First-principles data

Cl8Hg2TcTl (P-1) by r²SCAN+rVV10 → electron band mass 2.90 m_0
AsF4O4Sb3 (P1) by rVV10 → electron band mass 0.87 m_0
Cl4HNa5 (R-3m) by r2SCAN → electron band mass 0.41 m_0
Br12Cu5Li (C2/m) by r²SCAN+rVV10 → electron band mass 5.40 m_0
NaVO2 (C2/m) by r²SCAN+U → electron band mass 3.10 m_0
MgO6Sc2Si (R3) by MGGAC → electron band mass 2.61 m_0
BeCs2S2 (P2_1/c) by r²SCAN+rVV10 → electron band mass 0.45 m_0
cubic strontium stannate, +3% biaxial strain in the (111) plane, other dimensions held by PBEsol → electron band mass 0.16 m_0